First-principles data

Calculations on Na2Ta2Se3S (space group P3m1) with GGA-PBEsol yield a ρ_calc of 7.314 g cm⁻³, a mean nearest-neighbour distance of 2.637 Å, a cell parameter a of 3.462 Å, a cell parameter along the c axis of 14.80 Å and a mean bond length between the Na site and its 6 nearest neighbours of 2.887 Å.
Calculations on SrSiF6 (strontium hexafluorosilicate) (space group R-3m) with r2SCAN+rVV10 yield a ρ_calc of 4.17 g cm⁻³, a decomposition energy (negative if stable) of -130 meV atom⁻¹ and a crystal binding energy relative to isolated atoms of 5.34 eV per atom.
With r²SCAN, we obtain for Tl3SbAs2Te6 (space group C2/m) a ρ_calc of 7.127 g cm⁻³, a mean nearest-neighbour distance of 3.051 Å, a cell parameter a of 7.508 Å, a lattice parameter b of 12.99 Å, a cell parameter along the c axis of 8.275 Å and a lattice parameter β (conventional cell) of 107.6 deg.
Calculations on amorphous Co72Ta12Fe5B11 alloy with r²SCAN (remark: a learned potential made the glass) yield a volumetric mass density of 10.17 g cm⁻³, a mean coordination number (MCN) of 12.3, an avg. bond length of 2.513 Å and a formation energy of 0.0316 eV per atom.
With HSE, we obtain for CaAl2Se2S2 (space group P-4) a ρ_calc of 2.963 g cm⁻³, a mean nearest-neighbour distance of 2.382 Å, a cell parameter a of 6.380 Å, a cell parameter along the c axis of 8.705 Å and a mean bond length between the Ca site and its 4 nearest neighbours of 2.871 Å.
With r2SCAN+rVV10, we obtain for Cu5SeS4 (space group C2/m) a ρ_calc of 5.04 g cm⁻³, a crystal binding energy relative to isolated atoms of 3.84 eV per atom and a DOS at the Fermi level of 0.629 per eV per atom.
Calculations on a-(SiO2)0.551(Al2O3)0.232(Y2O3)0.217 with r2SCAN+rVV10 (remark: a learned potential made the glass) yield a volumetric mass density of 3.567 g cm⁻³, a Young's modulus of 101.014 GPa, a mean cationic coordination number ⟨CN⟩ of 4.892, an avg. bond length of 1.958 Å and a formation energy of -3.318 eV per atom.
With r²SCAN, we obtain for InTi4N5 (space group R-3m) a ρ_calc of 5.69 g cm⁻³, a decomposition energy (negative if stable) of 112 meV atom⁻¹, a crystal binding energy relative to isolated atoms of 6.00 eV per atom and a DOS at the Fermi level of 0.15 per eV per atom.